Within r2SCAN+rVV10, a bilayer of VSiTe₃ (remark: this method failed a lab check: work of separation) is found to have a reversible work of separation per unit interface area of 0.297 J/m^2.
Within r2SCAN with HSE06 band edges, the Si(110)/IrSi interface, with interfacial W (remark: this method failed its lab check) is found to have a barrier height Φ_Bn of 0.63 eV and a barrier height Φ_Bp of 0.49 eV.
Within r2SCAN, the (10-1) surface of Zn2(BO3)(OH) (P21) (ending in OH over Zn) is found to have a surface formation energy of 0.65 J/m^2.
Within MACE-MPA-0 (machine-learned potential), Rh₄Ni (I4/m, no. 87) (external pressure of 10 GPa) (remark: without LO-TO splitting) is found to have a top zone-centre optical mode of 222 cm^-1.